{"formula": "BiTlTe₂", "sg": "C2/m", "xc": "r²SCAN+rVV10", "unit-cell volume (Z = 4) [Å³]": 549.4}
{"formula": "MoWTa₃", "sg": "P1̄", "xc": "r2SCAN", "volume of the conventional unit cell (10 atoms) [Å³]": 170.1}
{"formula": "HfPbO₃", "sg": "R3̄", "xc": "PBEsol", "volume of the conventional unit cell (hexagonal axes, 30 atoms) [Å³]": 494.1}
{"formula": "CrCaO₂", "sg": "P4/mmm", "xc": "r²SCAN-L", "remark": "not the ground state", "volume of the unit cell [Å³]": 47.97, "number of atoms in the cell": 4}
{"formula": "SnMg₄Se₂Te₃", "sg": "R3m", "xc": "PET-OMAD-S (machine-learned potential)", "unit cell volume (hexagonal axes) [Å³]": 734.5, "number of formula units Z": 3}
{"formula": "CuHfSi", "sg": "P6₃/mmc", "xc": "HSE12s", "unit cell volume [Å³]": 92.38, "number of atoms in the cell": 6}
{"formula": "Ag26W7O34", "sg": "C2", "xc": "HSE06", "volume of the conventional unit cell (134 atoms) [Å³]": 2555}
{"formula": "Ta₂C₃", "sg": "Pnma", "xc": "PBEsol", "cell volume [Å³]": 213.7, "number of atoms in the cell": 20, "volume per atom [Å³]": 10.68}